Computed values

With r²SCAN, we obtain for CsLiEu2O4 (Cmcm) a volume of 16.0 Å³/atom.
With r²SCAN+rVV10, we obtain for NbRu5NiAl5 (I-4m2) a volume of 13.4 Å³/atom.
With PET-OMAD-S (machine-learned potential), we obtain for MoN2 (Fd-3m) a volume of 25.5 Å³/atom.
With r²SCAN, we obtain for TiAu6 (P2_1/m) a volume of 17.2 Å³/atom.
Calculations on Mg2Ti2Ir2InAl (P-4m2) ((001) biaxial strain, ε = -1%) with r²SCAN yield a volume of 15.7 Å³/atom.
With r²SCAN, we obtain for Sc6CoZn5 (Cmmm) a volume of 18.0 Å³/atom.
Calculations on Zn2FeRh3O8 (R-3m) with r²SCAN+U yield a volume of 10.9 Å³/atom.
Calculations on SnSi5C6 (R3) (-1% uniaxial strain along [0001]) with GFN1-xTB (tight binding) yield a volume of 11.5 Å³/atom.
With OFR2, we obtain for CuSi (Immm) a volume of 13.7 Å³/atom.
With r²SCAN, we obtain for PtPdTl (C2/m) a volume of 17.4 Å³/atom.
With r²SCAN, we obtain for Li5CuTe3 (C2/c) a volume of 21.9 Å³/atom.
Calculations on TiV3 (P4/mmm) with r²SCAN yield a volume of 14.2 Å³/atom.
Calculations on Al3P2Sb (P-4m2) with HSE06 yield a volume of 23.2 Å³/atom.
With HSE06, we obtain for Ti2MoSi (Ama2) a volume of 14.9 Å³/atom.
With r²SCAN, we obtain for Fe2Pd3Au (P4/mmm) a volume of 14.6 Å³/atom.
With r²SCAN+U+rVV10, we obtain for ZnNiSb2O5 (P1) a volume of 15.4 Å³/atom.
Calculations on InSnBi (Pnma) ((010) biaxial strain, ε = +1.5%) with PBEsol yield a volume of 28.8 Å³/atom.
Calculations on BeTe (F-43m) with r²SCAN yield a volume of 22.6 Å³/atom.
With r²SCAN, we obtain for MnPt5 (P-62m) a volume of 15.2 Å³/atom.
With r²SCAN, we obtain for RhAsSe (P2_13) a volume of 17.7 Å³/atom.
With r²SCAN+rVV10, we obtain for La3InTe2 (Immm) a volume of 34.4 Å³/atom.
With r²SCAN, we obtain for SrRuIrGe2 (I-4m2) a volume of 19.1 Å³/atom.
With PBEsol, we obtain for TaMoW2 (Fm-3m) a volume of 16.0 Å³/atom.
With PBEsol, we obtain for Li7MgCu4Ge4 (P-43m) a volume of 13.1 Å³/atom.